DFT results

Task: estimate the r2SCAN+rVV10 result for C22H20N2O3 (P1).
Answer: single-crystal elastic constant C45 0.4 GPa, single-crystal elastic constant C46 -1.4 GPa and single-crystal elastic constant C56 -0.7 GPa